At the r2SCAN with HSE06's shift level, amorphous Ge26Te66S8 (remark: a learned potential made the glass) shows a n(1550 nm) of 4.006.
At the DFT (r2SCAN) level, SnRuS [P2<sub>1</sub>/c] shows a number of electrons in occupied 3p states per S atom of 4.2 and an occupied S 3p band center relative to the Fermi level of -4.83 eV.
At the DFT (r2SCAN) level, Rh<sub>2</sub>NbGe [I4/mmm] shows an unscreened Drude plasma frequency ħω_p of 4.30 eV, an energy of the lowest plasmon mode of 14.39 eV, a solar absorptance at zero transmittance of 44 %, a visible light transmittance of a 10 nm film of 18 %, an energy width ΔE of the hyperbolic window of 0.00 eV and an average imaginary part of the interband relative permittivity (800–2500 nm) of 31.
According to r2SCAN+rVV10, Rb<sub>2</sub>ZnNp<sub>2</sub>S<sub>6</sub> [C2/m] has an unsigned on-site spin magnetic moment (Np, w/ SOC) of 2.75 μ_B.
According to DFT (r2SCAN), NiAuSe<sub>2</sub> [R-3m] has an unscreened plasma frequency of 2.74 eV, a √⟨v_F²⟩ of 4.55 ×10⁵ m/s, a resistivity–mean free path product (ρλ) of 32.0 ×10⁻¹⁶ Ω m², a lowest Drude plasma frequency of 1.17 eV, a ħω_p (max) of 3.25 eV and a figure of merit ρλ along the optimal transport axis of 23.3 ×10⁻¹⁶ Ω m².
According to DFT (r2SCAN), La<sub>2</sub>Fe<sub>9</sub>Al [Cmmm] has a La 5d partial density of states at the Fermi level per eV per La atom of 0.55, a La 4f partial density of states at the Fermi level per eV per La atom of 0.073, a Fe 3d partial density of states at the Fermi level per eV per Fe atom of 0.79 and an Al 3p partial density of states at the Fermi level per eV per Al atom of 0.34.
At the DFT (r2SCAN) level, the (101) surface plane of Sr<sub>3</sub>Ir<sub>2</sub>C [C2/c] (top layer Sr, then Ir) shows a surface energy of 0.72 J/m2.
According to DFT (r2SCAN), Na3Al2As3 [Cmcm] has an Al-site V<sub>zz</sub> of -2.35 ×10²¹ V/m², an EFG asymmetry parameter η at the Al site of 0.43, an Al NQCC (absolute value) of 8.32 MHz and a highest NQR transition frequency for Al of 2.41 MHz.